crystal	symmetry	method	remark	result
hexagonal SrNi2Zn3	P6/mmm	DFT-PBEsol	-	cell volume V (6 atoms) 96.26 Å³
orthorhombic TiAl2	Pmmn	PET-OMat-S (machine-learned potential)	-	cell volume V (Z = 2) 99.27 Å³; volume per atom 16.55 Å³
tetragonal HfIr8	I4/mmm	SevenNet-l3i5 (machine-learned potential)	-	cell volume V 269.9 Å³; number of formula units Z 2
cubic MgPdCuIn	F-43m	DFT-r2SCAN	-	cell volume V (16 atoms) 258.9 Å³
tetragonal LaLuN2	P4/mmm	DFT (LDA)	-	cell volume V 61.43 Å³; number of atoms in the cell 4; volume per atom 15.36 Å³
monoclinic Ga4Al2PAs5	Cm	PW91	-	cell volume V (Z = 2) 559.0 Å³
monoclinic AgTmGe2S4	Cm	r2SCAN+rVV10	-	cell volume V (Z = 2) 330.7 Å³; volume per atom 20.67 Å³
LaMg3Cu	P21/m	DFT-r2SCAN	-	cell volume V (10 atoms) 235.6 Å³; volume per atom 23.56 Å³
orthorhombic LaNiCu	Pnma	DFT-r2SCAN	-	cell volume V 223.2 Å³; number of atoms in the cell 12
orthorhombic Sr3CaS3O	Amm2	DFT-r2SCAN	-	cell volume V (16 atoms) 395.0 Å³; volume per atom 24.69 Å³
hexagonal Al2SeS	P-6m2	PET-OMAD-S+D3(BJ) (machine-learned potential)	-	cell volume V 175.4 Å³; number of formula units Z 2; volume per atom 21.93 Å³
orthorhombic Bi2MoO6	Aea2	DFT-HSE06	-	cell volume V 1032 Å³; number of atoms in the cell 72; volume per atom 14.33 Å³
ScIn3C3	P63/mmc	HISS	-	cell volume V 210.8 Å³; number of atoms in the cell 14
beta-WB	Cmcm	DFT-r2SCAN	-	cell volume V 82.72 Å³; number of atoms in the cell 8
gray antimony (Sb)	-	PBE+D3(BJ)	-	cell volume V (hexagonal axes) 182.8 Å³; number of atoms in the cell 6
tetragonal Ba3V2O7	I4/mmm	DFT-r2SCAN	-	cell volume V (24 atoms) 330.5 Å³
tetragonal Ce2Ni2In	P4/mbm	DFT-PBE	-	cell volume V (10 atoms) 207.6 Å³
CuAlP2Se6	R3	r2SCAN+rVV10	-	cell volume V (hexagonal axes) 689.7 Å³; number of atoms in the cell 30
Ba3GeO	P42/nmc	r2SCAN+rVV10	-	cell volume V 1218 Å³; number of formula units Z 8; volume per atom 30.46 Å³
monoclinic Hf2V3Si4	P2_1/c	DFT-r2SCAN	-	cell volume V 262.3 Å³; number of formula units Z 2
orthorhombic In2PAs	Pmn2_1	MS-B86bl	-	cell volume V 220.5 Å³; number of formula units Z 2; volume per atom 27.57 Å³
cubic MgMnCuPt	F-43m	MACE-MPA-0 (machine-learned potential)	not the ground state	cell volume V 237.8 Å³; number of formula units Z 4
fcc Co	-	DFT-PBE	-	cell volume V 43.83 Å³; number of atoms in the cell 4
tetragonal Mg2HgCdSe4	I-42m	r2SCAN+rVV10	-	cell volume V 436.3 Å³; number of atoms in the cell 16
triclinic Sn3GeO4	P1	r2SCAN+rVV10	-	cell volume V 144.5 Å³; number of formula units Z 1
monoclinic MnCr2S4	C2/m	DFT-r2SCAN	-	cell volume V 244.0 Å³; number of atoms in the cell 14; volume per atom 17.43 Å³
NaCl-type LiI	-	vdW-DF-cx	-	cell volume V (8 atoms) 214.8 Å³
LaAlTa2Se8	C2	DFT-PBE	-	cell volume V (Z = 2) 642.7 Å³
Mn3Fe2Ni5	P4/mmm	DFT-PBE	-	cell volume V (Z = 1) 120.9 Å³; volume per atom 12.09 Å³
tetragonal Na4NpO5	I4/m	DFT-PBE	-	cell volume V 272.2 Å³; number of formula units Z 2
monoclinic MnFe2Ni3	P2/m	MEAM (force field)	-	cell volume V 69.40 Å³; number of atoms in the cell 6
trigonal Sn2Zn2S3Se	P3m1	PET-OMat-S (machine-learned potential)	-	cell volume V 224.5 Å³; number of atoms in the cell 8